DFT results

r²SCAN+U run on BaMgNiF7 (barium magnesium nickel fluoride) (P21/c) finished: calculated E_g (direct) = 1.29 eV
DFT-HSE06 run on SrAsH (P21/m) finished: calculated E_g (direct) = 1.39 eV, calculated electronic band gap E_g with SOC included = 1.14 eV
DFT-HSE06 run on C12H18O4 (Cc) finished: calculated E_g (direct) = 4.73 eV, calculated electronic band gap E_g with SOC included = 4.73 eV
DFT-HSE06 run on InTiVBr6 (indium titanium vanadium bromide) (C2) finished: calculated E_g (direct) = 2.00 eV
GW (G0W0 from r²SCAN) run on M'-fergusonite TaHoO4 (remark: 4f levels left out) finished: calculated E_g (direct) = 6.74 eV, QP renormalization factor Z_VBM = 0.78, quasiparticle residue at the bottom of the conduction band = 0.82, calculated electronic band gap E_g with SOC included = 6.25 eV, calculated E_g^dir (with SOC) = 6.66 eV
DFT-HSE06 run on ZnBeTe2 (zinc beryllium telluride) (P-4m2) finished: calculated E_g (direct) = 2.37 eV
DFT-HSE06 run on SrVMoO6 (strontium vanadium molybdenum oxide) (P1) finished: calculated E_g (direct) = 2.62 eV
GW (G0W0 from r²SCAN) run on BeCdSn2P4 (beryllium cadmium tin phosphide) (I-4) finished: calculated E_g (direct) = 1.65 eV, QP renormalization factor Z_VBM = 0.77, quasiparticle residue at the bottom of the conduction band = 0.78, calculated electronic band gap E_g with SOC included = 1.62 eV, calculated E_g^dir (with SOC) = 1.62 eV
DFT-HSE06 run on Sn2Cd2As3P (C2) finished: calculated E_g (direct) = 0.51 eV, calculated electronic band gap E_g with SOC included = 0.44 eV, calculated E_g^dir (with SOC) = 0.44 eV
DFT-HSE06 run on CsLiCuBr4 (cesium lithium copper bromide) (P-1) finished: calculated E_g (direct) = 2.13 eV
DFT-HSE06 run on CsTlO2 (cesium thallium oxide) (R-3m) finished: calculated E_g (direct) = 2.28 eV, calculated electronic band gap E_g with SOC included = 2.09 eV, calculated E_g^dir (with SOC) = 2.24 eV
r²SCAN+rVV10 run on SiCl3F (Pnma) finished: calculated E_g (direct) = 6.49 eV
DFT-HSE06 run on Cd2OSe (Pnma) finished: calculated E_g (direct) = 0.41 eV, calculated electronic band gap E_g with SOC included = 0.41 eV, calculated E_g^dir (with SOC) = 0.41 eV
DFT-HSE06 run on LaAl3AmO7 (lanthanum aluminum americium oxide) (P21) finished: calculated E_g (direct) = 1.25 eV
r²SCANh run on Ba2CdTe3 (barium cadmium telluride) (Pnma) finished: calculated E_g (direct) = 2.34 eV, calculated electronic band gap E_g with SOC included = 2.09 eV, ρ = 5.58 g cm⁻³, ΔE vs. competing phases = 11 meV per atom
DFT-HSE06 run on TlAcTa2O7 (thallium actinium tantalum oxide) (P4/mmm) finished: calculated E_g (direct) = 4.08 eV, calculated electronic band gap E_g with SOC included = 3.73 eV, calculated E_g^dir (with SOC) = 3.98 eV
DFT-HSE06 run on Ba2NbN3 (C2/c) finished: calculated E_g (direct) = 2.93 eV, calculated electronic band gap E_g with SOC included = 2.90 eV
DFT-HSE06 run on Rb5I4Cl (Immm) finished: calculated E_g (direct) = 4.90 eV, calculated electronic band gap E_g with SOC included = 4.59 eV, calculated E_g^dir (with SOC) = 4.59 eV
DFT-HSE06 run on CaGeI4 (C2/m) finished: calculated E_g (direct) = 3.16 eV
DFT-HSE06 run on Tl3Sr2PaSe6 (thallium strontium protactinium selenide) (C2/m) finished: calculated E_g (direct) = 2.23 eV, calculated electronic band gap E_g with SOC included = 2.05 eV, calculated E_g^dir (with SOC) = 2.11 eV
DFT-HSE06 run on Rb2IBr8 (P-1) finished: calculated E_g (direct) = 0.76 eV, calculated electronic band gap E_g with SOC included = 0.67 eV
r²SCAN0 run on RbInS2 (rubidium indium sulfide) (C2/c) finished: calculated E_g (direct) = 4.27 eV
DFT-HSE06 run on RuKH2Br8 (C2/m) finished: calculated E_g (direct) = 0.87 eV
DFT-HSE06 run on LaMg2H7 (lanthanum magnesium hydride) (P41212) finished: calculated E_g (direct) = 3.75 eV